First-principles data

With r²SCAN, we obtain for ZnTiF6 in R-3 a cell volume V (hexagonal axes) of 310.1 Å³ and a number of formula units Z of 3. Calculations on As2S2Se in P2_1/c with rVV10 (remark: doubtful: it relaxed to a cell whose proportions differ from the given one's by over 8%) yield a unit cell volume of 493.6 Å³ and a number of formula units Z of 4. Calculations on Fe10Ga3Sb4 in P6_3/m with r²SCAN yield a unit cell volume of 524.3 Å³ and a number of formula units Z of 2. Calculations on K2NaGaAs2 in Ibam with r²SCAN+rVV10 yield a unit cell volume of 642.7 Å³ and a number of formula units Z of 4. With rVV10, we obtain for Zr2SSe3 in P-1 a volume of the conventional unit cell of 312.9 Å³ and a number of formula units Z of 2. With r²SCAN, we obtain for Na2Cu(OH)4 in P21/c a volume of the unit cell (22 atoms) of 208.8 Å³ and a volume per atom of 9.490 Å³. Calculations on CaPd12B4 in Im-3 with r²SCAN yield a unit cell volume (Z = 2) of 481.4 Å³ and a volume per atom of 14.16 Å³. Calculations on Sr3CdIn2 in P4/mmm with GGA-PBEsol yield a cell volume of 191.6 Å³, a number of formula units Z of 1 and a volume per atom of 31.93 Å³. With r²SCAN, we obtain for Nb2Co3Be12Ga2 in R-3m a conventional cell volume (hexagonal axes, 57 atoms) of 572.9 Å³. With RPBE, we obtain for Ni4SnSi3 in R3 a cell volume (hexagonal axes) of 318.1 Å³, a number of atoms in the cell of 24 and a volume per atom of 13.25 Å³. With PET-OMat-S (machine-learned potential), we obtain for Al4P3Sb in I-42m a unit-cell volume of 366.0 Å³, a number of formula units Z of 2 and a volume per atom of 22.87 Å³. Calculations on CaLa2Ag6 in P6/mmm with GGA-PBEsol yield a cell volume V (9 atoms) of 208.4 Å³. Calculations on In2B4N3P3 in Amm2 with PBE+D3(BJ) yield a volume of the conventional unit cell of 363.0 Å³ and a number of atoms in the cell of 24. With r²SCAN, we obtain for YNiIn2 in Cmcm a conventional cell volume (Z = 20) of 1652 Å³ and a volume per atom of 20.65 Å³. Calculations on Li4Zn4As3P in P-43m with PET-OMat-S (machine-learned potential) yield a conventional cell volume of 206.6 Å³, a number of formula units Z of 1 and a volume per atom of 17.22 Å³. With GGA-PBEsol, we obtain for Sn3Ge5 in P-43m a cell volume V of 216.7 Å³ and a number of formula units Z of 1.